compound; symmetry; theory; result
CsCaIBr₂; No. 123; DFT (PBE); "cell volume V 208.1 Å³; number of formula units Z 1"
Zn₃Al₂Se₆; No. 5; hybrid DFT (HSE06); "cell volume V 527.3 Å³; number of atoms in the cell 22"
SrBe₂P₂; No. 139; hybrid DFT (HSE06); "cell volume V 167.1 Å³; number of formula units Z 2"
GeTaS₄; No. 38; r2SCAN+rVV10; cell volume V (24 atoms) 529.9 Å³
Rb3KI4; Cmmm; PET-OMat-S (machine-learned potential); "cell volume V 816.5 Å³; number of atoms in the cell 16; volume per atom 51.03 Å³"
TaTiSi; No. 189; r2SCAN+rVV10; "cell volume V (9 atoms) 139.9 Å³; volume per atom 15.54 Å³"
Zn₂Ta₃O₈; No. 12; DFT (r2SCAN); "cell volume V 313.5 Å³; number of formula units Z 2"
Ni₂GeSi; No. 26; DFT (PBE); cell volume V (8 atoms) 103.8 Å³
MoPdZn₂; No. 123; r2SCAN+SOC; "cell volume V 57.11 Å³; number of formula units Z 1; volume per atom 14.28 Å³"
SrLaO₄; No. 8; HSEsol; "cell volume V 191.5 Å³; number of atoms in the cell 12"
Nb₄VS₄; No. 12; DFT (r2SCAN); cell volume V (36 atoms) 612.0 Å³
Ba₂Au; No. 164; DFT (LDA); cell volume V (Z = 1) 133.9 Å³